compound, symmetry, theory, result
Mg5ZnO6, P2/m, GGA-PBE, unit cell volume (12 atoms) 116.2 Å³
cubic perovskite cesium cadmium tribromide, -, MACE-MPA-0 (machine-learned potential), volume of the unit cell (5 atoms) 179.9 Å³; volume per atom 35.97 Å³
HfPtBi, I4mm, GGA-PBE, cell volume (6 atoms) 136.8 Å³
CuIrO2, R-3m, r²SCAN, cell volume V (hexagonal axes) 146.6 Å³; number of formula units Z 3; volume per atom 12.22 Å³
CuAlTe2, I-42d, GGA-PBE, volume of the conventional unit cell (16 atoms) 449.4 Å³
C10H20MgO12, P-1, r2SCAN+rVV10, volume of the unit cell 355.2 Å³; number of formula units Z 1; volume per atom 8.260 Å³
In2NP, R3m, PET-OMat-S (machine-learned potential), "volume of the unit cell (hexagonal axes, Z = 3) 252.4 Å³"
Sn2Si3Ge5, R3m, PET-OMAD-S (machine-learned potential), conventional cell volume (hexagonal axes) 719.5 Å³; number of formula units Z 3; volume per atom 23.98 Å³